DFT results

r2SCAN+DMFT at 600 K with a fixed double counting, paramagnetic predicts that Mn2FeGa7N10 (P-4m2) (double counting: fixed, bands: r2scan, kelvin: 600) has a paramagnet's gap by DMFT of 0.0 eV, a paramagnet's largest lasting local moment along one axis by DMFT of 1.78 μB and a largest instantaneous local moment along one axis by DMFT of 2.53 μB. HSE06 with spin–orbit coupling gives mobile electrons in monoclinic Rb2Bi2(SeO3)3F2 (No. 8) a Seebeck coefficient at 300 K (doping 1e+18 per cm³) of -485 μV/K, a Seebeck coefficient at 300 K (doping 1e+19 per cm³) of -292 μV/K, a Seebeck coefficient at 300 K (doping 1e+20 per cm³) of -133 μV/K and a Seebeck coefficient at 300 K (doping 1e+21 per cm³) of -55 μV/K. DFT (r2SCAN) predicts that GdBe13 (Fm-3c) has a states at the Fermi level of 0.17 per eV per atom. r2SCAN+rVV10 shifted to the HSE06 gap predicts that monoclinic C15H11AsOS2 (No. 9) has a refractive index at 589 nm (along b) of 1.88, a refractive index at 589 nm (at 10° from a) of 2.04 and a refractive index at 589 nm (at 21° from c) of 2.12. r2SCAN+rVV10 predicts that YOF(0001)/TiAl(001) (remark: this method missed its lab check) has an electronic permittivity of the film along the normal of 3.11. DFT (r2SCAN) gives monoclinic LiOsO2F2 (No. 14) an electrons per atom (filled shells, Os 5d) of 5.3, a band centre from the valence band top (filled shells, Os 5d) of -4.56 eV, an electrons per atom (filled shells, O 2p) of 4.8, a band centre from the valence band top (filled shells, O 2p) of -4.71 eV, an electrons per atom (filled shells, F 2p) of 5.7 and a band centre from the valence band top (filled shells, F 2p) of -5.03 eV. r2SCAN with spin–orbit coupling predicts that triclinic Sb3SeS3 (No. 2) (remark: The undoped crystal's own electrons and holes change the coefficient by 10 μV/K or more up to 10²¹ per cm³ at 300 K, up to 10²¹ at 600 K and up to 10²¹ at 900 K, and the second set's often at heavier doping and lower temperature too. Those values, of which some even have their sign reversed, hang on the overlap, and on giving electrons and holes the same relaxation time. r2SCAN can close a real gap. HSE06 gives these bands no gap) has a undoped conductivity over relaxation time (best conducting, 300 K) of 340 ×10¹⁸ per Ω m s, a undoped conductivity over relaxation time (best conducting, 600 K) of 340 ×10¹⁸ per Ω m s, a undoped conductivity over relaxation time (best conducting, 900 K) of 340 ×10¹⁸ per Ω m s, a undoped conductivity over relaxation time (second, 300 K) of 24 ×10¹⁸ per Ω m s, a undoped conductivity over relaxation time (second, 600 K) of 23 ×10¹⁸ per Ω m s and a undoped conductivity over relaxation time (second, 900 K) of 23 ×10¹⁸ per Ω m s. hybrid DFT (HSE06) gives the cubic CdSe(100)/CuInTe2(001) heterojunction, fit 2 (remark: not checked against measurements) a valence offset (film less substrate) of -1.26 eV and a conduction offset (film less substrate) of -0.70 eV. r2SCAN+U gives monoclinic Ba2LaMoO6 (No. 14) a Curie temperature of 11 K, a mean field temperature of 17 K, a Curie Weiss temperature of 17 K, a magnon bandwidth of 22 meV, a spin wave stiffness of 33 meV Å² and an exchange stiffness of 0.08 pJ/m. r2SCAN+rVV10 shifted to the HSE06 gap gives orthorhombic SrLaAuSe2S (No. 63) a refractive index at long wavelengths of 2.67, an electronic permittivity of 7.14, a refractive index at 589 nm of 2.99, a birefringence at long wavelengths of 0.030, a birefringence at 589 nm of 0.101 and an onset of direct absorption at 1 per μm of 2.19 eV. DFT (r2SCAN) predicts that rhombohedral Fe2Ru3Ge (No. 166) has a volume of 13.3 Å³/atom. r2SCAN with HSE06 band edges predicts that a germanium vacancy (V_Ge) in tetragonal Ge3O4 (No. 135) (site 8h at 0.15 0.17 0, in the growth that favours it most) (remark: further charges may be stable) has a formation energy with Fermi level at valence band top (charge -2) of 3.95 eV. PET-OMAD-S+D3(BJ) (machine-learned potential) gives monoclinic SnCl3 (No. 12) (at 4 GPa) (remark: doubtful: the cells may differ in a second way, such as a distortion that only some of them made, so their differences needn't come from the stated change) a lowest optical phonon at the zone centre (negative if imaginary) of 42.76 cm⁻¹. PET-MAD-S 1.6 (machine-learned potential) predicts that monoclinic MgSn3PbSe5 (No. 8) (+0.5% uniaxial strain along [001]) has a volume of 26.8 Å³/atom. PET-MAD-S 1.6 (machine-learned potential) predicts that orthorhombic HfSnGe2O8 (No. 44) has a lowest optical phonon at the zone centre (negative if imaginary) of 75.20 cm⁻¹, a mean lattice thermal conductivity at 300 K of 10.18 W/(m K) and a mean lattice thermal conductivity at 300 K with a single isotope of each element of 10.32 W/(m K). DFT (r2SCAN) gives tetragonal MgPt6In (No. 123) a plasma frequency of 5.44 eV, a rms Fermi velocity of 4.71 ×10⁵ m/s, a resistivity times mean free path of 8.70 ×10⁻¹⁶ Ω m², a lowest plasma frequency of 5.31 eV, a highest plasma frequency of 5.50 eV and a resistivity times mean free path along best axis of 8.43 ×10⁻¹⁶ Ω m². DFT (r2SCAN) predicts that tetragonal CaYPd2 (No. 123) has a field gradient Vzz (Pd) of -0.74 ×10²¹ V/m², a field gradient's asymmetry (Pd) of 0.00, a quadrupole coupling size (Pd) of 11.8 MHz and a highest NQR line (Pd) of 3.54 MHz. r2SCAN+rVV10 predicts that a-Sb–S (32 at.% Sb and 68 at.% S) (remark: a learned potential made the glass; this method failed its lab check; its conductivities tend to be low) has a Allen-Feldman thermal conductivity (100 K) of 0.161 W/(m K), a Allen-Feldman thermal conductivity (150 K) of 0.180 W/(m K), a Allen-Feldman thermal conductivity (200 K) of 0.190 W/(m K), a Allen-Feldman thermal conductivity (250 K) of 0.195 W/(m K), a Allen-Feldman thermal conductivity (400 K) of 0.202 W/(m K) and a Allen-Feldman thermal conductivity (500 K) of 0.203 W/(m K). DFT (r2SCAN) gives hexagonal NdNiAl (No. 189) a states at the Fermi level of 0.71 per eV per atom. r2SCAN+rVV10 predicts that monoclinic GeAs (C2/m) (at 300 K) has a cubic forces at classical thermal displacements percent of harmonic of 15, a four phonon percent of heat carrying phonons scattering of 7 and a tunnelling percent of conductivity of 0.00. r2SCAN with spin–orbit coupling predicts that triclinic Pb2Se5 (No. 1) (remark: The undoped crystal's own electrons and holes change the coefficient by 10 μV/K or more up to 10¹⁸ per cm³ at 300 K, up to 10¹⁹ at 600 K and up to 10²⁰ at 900 K, and the second set's often at heavier doping and lower temperature too. Those values, of which some even have their sign reversed, hang on the gap, and on giving electrons and holes the same relaxation time. r2SCAN usually makes a gap too narrow. HSE06 gives these bands a gap of 0.59 eV) has a undoped Seebeck coefficient (300 K) of -180 μV/K, a undoped Seebeck coefficient (600 K) of -151 μV/K and a undoped Seebeck coefficient (900 K) of -128 μV/K. DFT-PBEsol gives orthorhombic CsNaBi2Ti4O12 (No. 38) (-1% biaxial strain in the (001) plane) an electron effective mass of 0.53 m_e. PBEsol0 gives Cs2Na2SeIBr (I4mm) a calculated smallest direct gap of 3.885 eV. PBEsol+DMFT gives HfTaNbWSi2 (Cm) a largest lasting moment of a d shell in the paramagnet of 0.088 μB, a largest instantaneous moment of a d shell of 1.725 μB and a mass enhancement of the quasiparticles of 1.026. r2SCAN+U+rVV10 predicts that cupromolybdite (Cu3Mo2O9) has a magnetic moment of 0.00 μB/atom. DFT (r2SCAN) predicts that GdCoC (P42/mmc) has a formation energy of -0.29 eV/atom. DFT (r2SCAN) gives orthorhombic Zr2CuAl (No. 38) an absorption of a small sphere in water (400 to 700 nm) of 18 μm²/μm³ and an absorption of a small sphere in water (700 to 1350 nm) of 6.6 μm²/μm³. DFT (r2SCAN) predicts that cubic Sr2CoVO6 (No. 225) has a calculated smallest direct gap of 0.855 eV. r2SCAN with HSE06 band edges gives a sulfur vacancy (V_S) in tetragonal Mg4CdS5 (No. 119) (site 4f at 0 0.5 0.05, in the growth that favours it most) a formation energy with Fermi level at valence band top (charge +2) of -1.44 eV, a formation energy with Fermi level at valence band top (charge +1) of 0.50 eV, a formation energy with Fermi level at valence band top (charge 0) of 1.83 eV, a formation energy with Fermi level at valence band top (charge -1) of 5.55 eV and a formation energy with Fermi level at valence band top (charge -2) of 9.59 eV. DFT (r2SCAN) gives chalcopyrite LiGaTe2 a density of 4.58 g/cm³, an energy above competing phases of -30 meV/atom and a cohesive energy of 2.98 eV/atom. DFT (r2SCAN) gives trigonal Cm2O2(CN2) (No. 164) a field gradient Vzz (C) of -4.10 ×10²¹ V/m², a field gradient's asymmetry (C) of 0.00, a field gradient Vzz (O) of -0.52 ×10²¹ V/m², a field gradient's asymmetry (O) of 0.06, a quadrupole coupling size (O) of 0.324 MHz and a highest NQR line (O) of 0.097 MHz. r2SCAN+U gives monoclinic Ca2ZrVO6 (No. 12) a bulk over shear modulus of 2.02, a longitudinal sound speed of 8.15 km/s, a transverse sound speed of 4.45 km/s, a mean sound speed of 4.96 km/s, a Debye temperature of 647 K and a minimum lattice thermal conductivity of 1.8 W/(m K).